DFT results

SOGGA11 gives a neutral Ni-on-Co antisite defect (NiCo) (site 1 of 3) in Co5Ni2Ga [Amm2] (32-atom cell, from the pure elements) (remark: doubtful: it includes the strain energy of another functional's geometry) a defect formation energy of 0.06 eV.

r²SCAN+D3(BJ) gives the neutral F interstitial (F_{i}) in MgTe [R-3m] (28-atom cell, Mg-rich) a defect formation energy of -3.04 eV.

r2SCAN gives a neutral O vacancy in brannerite-type MgV2O6 [C2/m] (site 4i at 0.35 0 0.89, O-rich) a defect formation energy of 3.46 eV.

HSE06 gives a neutral vacant In site (VIn) (next to 3 As and 1 S) in In5As3S3 [Pm] (33-atom cell, from the pure elements) (remark: doubtful: it includes the strain energy of another functional's geometry) a defect formation energy of 3.93 eV.

PBEsol predicts that a neutral Au-on-Rh antisite defect (AuRh) (site 1 of 2) in La5Rh2Au [Fmmm] (32-atom cell, from the pure elements) has a defect formation energy of 0.10 eV.

r2SCAN gives a neutral vacant B site (VB) in Ni4B3 [C2/c] (site 4e at 0 0.92 0.25, B-rich) a defect formation energy of 0.71 eV.

HSE06+D3(BJ) predicts that a neutral vacant S site (VS) (site 4 of 6) in NbW3S6Te2 [Cm] (24-atom cell, from the pure elements) (remark: doubtful: it includes the strain energy of another functional's geometry) has a defect formation energy of 4.55 eV.

r²SCAN+D3(BJ)-ATM gives a neutral vacant C site (VC) (site 2 of 3) in ordered Zr0.25Ti1.75C [Pm] (36-atom cell, from the pure elements) a defect formation energy of 3.14 eV.

r²SCAN+D3(BJ) predicts that a neutral vacant In site (VIn) (site 3 of 4) in ordered InP0.75Sb0.25 [P1] (32-atom cell, from the pure elements) has a defect formation energy of 2.67 eV.

PET-OMat-S+D3(BJ) (machine-learned potential) predicts that a neutral vacant Sc site (VSc) in ScTaO4 [P2/m] (24-atom cell, from the pure elements) has a defect formation energy of 13.29 eV.

r2SCAN gives a neutral N interstitial (N_{i}) in Zr4BN2 [P2_1/m] (28-atom cell, from the pure elements) a defect formation energy of -2.71 eV.

r²SCAN+U predicts that a neutral O vacancy in BaYMn2O5 [P4/mmm] (site 4i at 0 0.5 0.32, O-rich) has a defect formation energy of 4.20 eV.

PET-OMat-S (machine-learned potential) gives a neutral vacant Se site (VSe) in CuAsSe [Pnma] (24-atom cell, from the pure elements) a defect formation energy of 1.81 eV.

HSE06 predicts that the neutral H interstitial (H_{i}) in Hf4NbC2N3 [I4mm] (50-atom cell, from the pure elements) (remark: doubtful: it includes the strain energy of another functional's geometry) has a defect formation energy of 1.41 eV.

r2SCAN predicts that a neutral vacant O site (VO) in Lu2TiO5 [Pnma] (site 4c at 0.26 0.25 0.39, O-rich) has a defect formation energy of 5.82 eV.

MACE-MPA-0 (machine-learned potential) gives a neutral Sb-on-As antisite defect (SbAs) (next to 1 Al and 3 Ga) in Ga2Al2AsSb3 [Pm] (32-atom cell, from the pure elements) a defect formation energy of 0.35 eV.

PBEsol gives a neutral As-on-Sb antisite defect (AsSb) in GaAlAsSb [P3m1] (36-atom cell, from the pure elements) a defect formation energy of -0.67 eV.

r2SCAN predicts that a neutral vacant Ga site (VGa) in Y2ScGa2 [P4/mbm] (30-atom cell, from the pure elements) has a defect formation energy of 2.28 eV.

r²SCAN+rVV10 gives a neutral Sb vacancy in LiSbSe2 [Pnma] (Sb-rich) a defect formation energy of 2.51 eV.

r2SCAN predicts that a neutral vacant Sr site (VSr) in Sr2IrO5 [Pnma] (site 4c at 0.02 0.25 0.21, Sr-rich) (remark: Another defect let the crystal relax to a form that is 4 meV per atom lower, so the crystal is unstable at 0 K) has a defect formation energy of 8.16 eV.

r2SCAN predicts that a neutral vacant Si site (Va_{Si}) in V2SiO4 [Pnma] (Si-rich) has a defect formation energy of 1.81 eV.

HSE06 gives a neutral Sc vacancy (next to 6 Ag, 2 Cu and 6 Sc) in Sc6Ag5Cu [Immm] (24-atom cell, from the pure elements) (remark: doubtful: it includes the strain energy of another functional's geometry) a defect formation energy of 1.74 eV.

r2SCAN gives a neutral vacant Sc site (VSc) (site 1 of 2) in YSc7N8 [Fm-3m] (32-atom cell, from the pure elements) a defect formation energy of 9.92 eV.

r²SCAN+rVV10 gives a neutral S vacancy in TlEuS2 [R-3m] (S-rich) a defect formation energy of 1.09 eV.